DFT results

| formula | space group | theory | result |
|---|---|---|---|
| Nd5CuBi3 | P63/mcm | r²SCAN+rVV10 | sizes of spin moments without 4f moments (with spin-orbit coupling, Nd) 0.16 μB; net spin moment without 4f moments (with spin-orbit coupling) 1.92 μB per formula unit |
| cesium promethium uranium sulfide Cs$_{3}$PmU$_{2}$S$_{6}$ | C2/m | r²SCAN+rVV10 | sizes of spin moments without 4f moments (with spin-orbit coupling, U) 2.37 μB; net spin moment without 4f moments (with spin-orbit coupling) 5.73 μB per formula unit |